Calculated properties

With DFT (PBEsol), we obtain for trigonal AlInP2 in P3m1, trigonal ((0001) biaxial strain, ε = -4.5%) a reciprocal of the direction-averaged inverse hole effective mass of 0.291 m₀, a G_VRH of 36.50 GPa, an E_VRH of 97.29 GPa, a single-crystal elastic constant C11 of 151.4 GPa and a single-crystal elastic constant C12 of 75.12 GPa.
Calculations on rhombohedral AlInO3 in R32, rhombohedral with SCAN (remark: doubtful) yield a reciprocal of the direction-averaged inverse hole effective mass of 1.820 m₀.
With r2SCAN meta-GGA, we obtain for trigonal Se in P3121, trigonal (remark: doubtful: it relaxed to a cell whose proportions differ from the given one's by over 8%) a reciprocal of the direction-averaged inverse hole effective mass of 0.477 m₀, a G_VRH of 7.88 GPa, an E_VRH of 20.02 GPa, a single-crystal elastic constant C11 of 13.74 GPa and a single-crystal elastic constant C12 of 5.50 GPa. In the lab, it shows a hole mass of 1.4 m_e (trigonal, density-of-states), a shear modulus of 9 GPa, a Young's modulus of 23.4 GPa (hexagonal, isotropic average from single-crystal elastic constants, ultrasonics), a C11 of 18.7 GPa (hexagonal, single crystal, 300 K) and a C12 of 7.3 GPa (trigonal, single crystal, 298 K).
With r²SCAN+D3(BJ), we obtain for trigonal ZnCd2MgO4 in P3m1, trigonal a reciprocal of the direction-averaged inverse hole effective mass of 0.586 m₀.
With PW91, we obtain for tetragonal ZnMgO2 in P-4m2, tetragonal ((100) biaxial strain, ε = +0.8%) a reciprocal of the direction-averaged inverse hole effective mass of 0.774 m₀, a strain energy of 1.041 meV/atom and an average in-plane stress (tensile positive) of 1.616 GPa.
Calculations on tetragonal W2PbSrO8 in I-4, tetragonal with DFT (PBEsol) yield a reciprocal of the direction-averaged inverse hole effective mass of 2.154 m₀, a G_VRH of 28.46 GPa, an E_VRH of 75.59 GPa, a frequency of the highest optical mode at Γ in the computed cell of 903.8 cm^-1, an enthalpy of mixing ΔH_mix from the I41/a end members PbWO4 and SrWO4 of -0.684 meV/atom and a νH of 0.328.
With WC, we obtain for rock-salt PbSe in Fm-3m (+2.25% biaxial strain in the (001) plane, other dimensions held) (remark: doubtful: the gap is so narrow that the bands may be inverted) a reciprocal of the direction-averaged inverse hole effective mass of 0.104 m₀. When unstrained PbSe (Fm-3m) is measured, the hole mass is 0.34 m_e (300 K).
With AM05, we obtain for orthorhombic InAlSc4Y2N8 in Fmmm, orthorhombic a reciprocal of the direction-averaged inverse hole effective mass of 0.410 m₀.
With r2SCAN meta-GGA, we obtain for monoclinic InSc4N5 in C2/m, monoclinic (under biaxial strain of +2% in the (001) plane, other dimensions fixed) a reciprocal of the direction-averaged inverse hole effective mass of 0.559 m₀ and an average in-plane stress (tensile positive) of 9.102 GPa.
With DFT (PBEsol), we obtain for cubic Ca2Si in Fm-3m, cubic (remark: doubtful) a reciprocal of the direction-averaged inverse hole effective mass of 0.502 m₀.
With DFT (PBE), we obtain for delafossite InAgO2 (remark: doubtful: the gap is so narrow that the bands may be inverted) a reciprocal of the direction-averaged inverse hole effective mass of 1.494 m₀.
With vdW-DF, we obtain for cubic Ga3AlN4 in P-43m, cubic (remark: doubtful) a reciprocal of the direction-averaged inverse hole effective mass of 0.461 m₀.
With r2SCAN meta-GGA, we obtain for rock-salt CaTe in Fm-3m (at 0.5 GPa) a reciprocal of the direction-averaged inverse hole effective mass of 0.351 m₀.
Calculations on zinc blende GaAs (strained +1.5% in shear between [110] and [001]) with PBE+D3(BJ) yield a reciprocal of the direction-averaged inverse hole effective mass of 0.065 m₀, a strain energy of 0.876 meV/atom and a shearing stress of 0.817 GPa. Measurements on unstrained GaAs (F-43m) find a hole mass of 0.51 m_e (density-of-states).
With DFT (PBEsol), we obtain for rhombohedral LaSbSc2O6 in R32, rhombohedral a reciprocal of the direction-averaged inverse hole effective mass of 1.619 m₀.
With DFT-LDA, we obtain for trigonal BiSbI6 in P312, trigonal a reciprocal of the direction-averaged inverse hole effective mass of 0.962 m₀, a G_VRH of 8.64 GPa, an E_VRH of 22.32 GPa, a single-crystal elastic constant C11 of 33.58 GPa and a single-crystal elastic constant C12 of 12.20 GPa.
With rSCAN, we obtain for a sheet of ZrSn3S8 a reciprocal of the direction-averaged inverse hole effective mass of 0.392 m₀.
With DFT (PBE), we obtain for hexagonal GaInLu2O6 in P-6m2, hexagonal a reciprocal of the direction-averaged inverse hole effective mass of 1.183 m₀.
Calculations on hexagonal diamond Si in P63/mmc with DFT (PBEsol) (remark: doubtful: the gap is so narrow that the bands may be inverted) yield a reciprocal of the direction-averaged inverse hole effective mass of 0.263 m₀. In experiments on Si (phase not stated), the hole mass is 0.16 m_e (smallest effective mass).
With r2SCAN meta-GGA, we obtain for tetragonal In5P4As in I-4m2, tetragonal ((001) biaxial strain, ε = +1.5%) a reciprocal of the direction-averaged inverse hole effective mass of 0.124 m₀, a strain energy of 3.109 meV/atom and an average in-plane stress (tensile positive) of 1.270 GPa.
With DFT-LDA, we obtain for hexagonal GaBN2 in P-62m, hexagonal (under 0.5 GPa pressure) a reciprocal of the direction-averaged inverse hole effective mass of 1.094 m₀.
With vdW-DF-cx, we obtain for trigonal MgCd2S3 in P3m1, trigonal a reciprocal of the direction-averaged inverse hole effective mass of 0.400 m₀.
Calculations on orthorhombic HgCdPCl in Pmm2, orthorhombic (under biaxial strain of +2.4% in the (010) plane, other dimensions fixed) with r²SCAN+rVV10 (remark: doubtful) yield a reciprocal of the direction-averaged inverse hole effective mass of 0.504 m₀.
With mBJ, we obtain for orthorhombic FeSeS in Pmn21, orthorhombic a reciprocal of the direction-averaged inverse hole effective mass of 0.809 m₀.